First-principles data

r2SCAN+rVV10 predicts that ordered ZrTe0.5Se1.5 (#9) has a nearest neighbours (Zr–Se) of 2.67 Å and a nearest neighbours (Zr–Te) of 2.89 Å.

r²SCAN gives Ge13PPtSi17 (#6) a nearest neighbours (Si–P) of 2.27 Å, a nearest neighbours (Pt–Si) of 2.32 Å, a nearest neighbours (Si–Si) of 2.34 Å and a nearest neighbours (Ge–Si) of 2.38 Å.